Computed values

At the PBEsol level, CSi5 in I-4m2, #119 shows a volume of the conventional unit cell (Z = 2) of 196.8 Å³.
According to EAM (force field), Ag4CuAl5 in P-6m2 (remark: doubtful: it relaxed to a cell whose proportions differ from the given one's by over 8%) has a cell volume of 163.5 Å³ and a number of atoms in the cell of 10.
According to WC, TaNi in P4/mmm has a volume of the unit cell (Z = 1) of 27.63 Å³ and a volume per atom of 13.81 Å³.
At the r²SCAN level, HfO6SbSr2 in P2_1/c, #14 shows a cell volume of 278.1 Å³ and a number of atoms in the cell of 20.
According to PBEsol, Ca4ZnCdSi2 in P4/mmm has a unit-cell volume of 186.9 Å³ and a number of formula units Z of 1.
At the PBE level, pyrite-type PtSb2 in Pa-3 shows a conventional cell volume of 281.6 Å³, a number of formula units Z of 4 and a volume per atom of 23.47 Å³.
According to PBEsol, IrSb in P63mc has a cell volume of 97.33 Å³ and a number of atoms in the cell of 4.
According to LDA, rutile SnO2 in P42/mnm has a volume of the unit cell of 71.33 Å³ and a number of atoms in the cell of 6.
At the MACE-MPA-0 (machine-learned potential) level, Fe3MnN4 in Pmm2, #25 shows a volume of the conventional unit cell (Z = 1) of 75.41 Å³.
At the r2SCAN+rVV10 level, rutile VO2 in P42/mnm shows a unit cell volume (Z = 2) of 58.19 Å³ and a volume per atom of 9.698 Å³.
At the PBE level, CeScO3 in Pnma shows a conventional cell volume of 265.8 Å³ and a number of atoms in the cell of 20.
At the MACE-MPA-0 (machine-learned potential) level, Au2Cu2InSn in I4mm, #107 shows a cell volume of 224.0 Å³ and a number of atoms in the cell of 12.
At the r²SCAN level, MgRu2Zn in P4mm shows a unit cell volume of 57.96 Å³ and a number of formula units Z of 1.
According to r²SCAN, Cl6LiRbTe in P312, #149 has a cell volume V of 281.3 Å³ and a number of atoms in the cell of 9.
According to r2SCAN+rVV10, rock-salt MgSe in Fm-3m has a volume of the conventional unit cell of 162.3 Å³, a number of formula units Z of 4 and a volume per atom of 20.29 Å³.
At the r²SCAN level, Pb5Si5Sn6 in P3m1, #156 shows a volume of the unit cell of 508.7 Å³ and a number of atoms in the cell of 16.
At the PBEsol level, Ge2LaO8Ta in I-4m2, #119 shows a unit-cell volume of 302.5 Å³ and a number of formula units Z of 2.
According to MACE-MPA-0 (machine-learned potential), MoSi2-type Au2Al in I4/mmm has a volume of the conventional unit cell of 101.6 Å³ and a number of formula units Z of 2.
At the PBEsol level, PNO in P32 shows a unit cell volume of 101.5 Å³ and a number of formula units Z of 3.
At the PBEsol level, Ti5Ir6Zn in Immm shows a unit-cell volume (Z = 2) of 345.4 Å³.
At the PBE level, LiFe2F6 in C2/m shows a volume of the unit cell (Z = 2) of 214.9 Å³.
According to r2SCAN+U, Ni2ZrO4 in P21/c has a unit cell volume (Z = 8) of 608.2 Å³.
According to vdW-DF-cx, 2H-lead iodide in P-3m1, #164 has a unit cell volume (Z = 1) of 124.9 Å³.
At the PBEsol level, Ru2CSi in P21 shows a unit cell volume of 94.93 Å³ and a number of atoms in the cell of 8.